Ni(VO)₂(PO₄)₂·4H₂O [I4/m] was studied in r²SCAN+U, where its mean onsite force constant of the nickel atoms equals 217 N/m, its mean onsite force constant of the vanadium atoms equals 573 N/m, its mean onsite force constant of the hydrogen atoms equals 268 N/m, its mean onsite force constant of the phosphorus atoms equals 988 N/m and its mean onsite force constant of the oxygen atoms equals 410 N/m. Ru₃Mo [P-6m2] was studied in DFT (r2SCAN), where its mean onsite force constant of the molybdenum atoms equals 178 N/m and its mean onsite force constant of the ruthenium atoms equals 200 N/m.